DFT results

Crystal, Space group, System, Theory, Remark, Result
trigonal barium zinc niobium oxide, P-3m1, vacant zinc site (VZn), r2SCAN with HSE06 band edges, -, transition level below conduction band (+4/+3) 3.58 eV
triclinic CuZnCl4, P-1, -, r2SCAN+rVV10, -, energy above hull 22 meV/atom; cohesive energy 2.94 eV/atom; density 3.57 g/cm³
triclinic C11H15N5S, P-1, -, r2SCAN+rVV10, -, energy above hull 181 meV/atom; cohesive energy 4.65 eV/atom; density 1.42 g/cm³
K5AlW6O22, C2, -, DFT (r2SCAN), -, "electrons per atom (filled shells, K 3p) 6.0; band centre from the valence band top (filled shells, K 3p) -10.93 eV; electrons per atom (filled shells, Al 3p) 0.6; band centre from the valence band top (filled shells, Al 3p) -3.44 eV; electrons per atom (filled shells, W 5d) 3.1; band centre from the valence band top (filled shells, W 5d) -3.70 eV"
monoclinic Ac2MgSnS6, P2_1/c, -, DFT (r2SCAN), -, calculated least direct gap with spin-orbit coupling 1.96 eV
orthorhombic CeFe3B2, Cmmm, -, DFT (r2SCAN), -, magnetic moment 0.45 μB per atom
Nb2Cu3Ir, P63/mmc, -, DFT (LDA), doubtful: it includes the strain energy of another functional's geometry, formation energy -0.07 eV per atom
Ba2MgBiSb, Cmc21, -, r2SCAN + SOC, "The undoped crystal's own electrons and holes change the coefficient by 10 μV/K or more up to 10¹⁸ per cm³ at 900 K, and the second set's often at heavier doping and lower temperature too. Those values hang on the gap, and on giving electrons and holes the same relaxation time. r2SCAN usually makes a gap too narrow. HSE06 gives these bands a gap of 0.82 eV", undoped carriers of each sign (600 K) 3e+16 per cm³; undoped carriers of each sign (900 K) 6.6e+17 per cm³
cubic Tl2SeCl6, Fm-3m, -, hybrid DFT (HSE06), -, calculated band gap 3.05 eV
Mg8Ag6Sn, R-3, -, DFT (r2SCAN), -, plasma frequency 4.72 eV; rms Fermi velocity 6.93 ×10⁵ m/s; resistivity times mean free path 17.1 ×10⁻¹⁶ Ω m²; lowest plasma frequency 4.24 eV; highest plasma frequency 4.94 eV; resistivity times mean free path along best axis 16.3 ×10⁻¹⁶ Ω m²
orthorhombic Ru3RhGa4, Pmmm, -, DFT (r2SCAN), -, "electrons per atom (filled shells, Ga 4p) 2.0; band centre from the Fermi level (filled shells, Ga 4p) -4.08 eV"
tetragonal Co8NiSi4B2, I-42m, -, r2SCAN + SOC, -, magnetic anisotropy constant 0.30 MJ/m³; magnetic hardness parameter 1.16; bound on the energy product 55 kJ/m³; spin magnetisation 0.53 T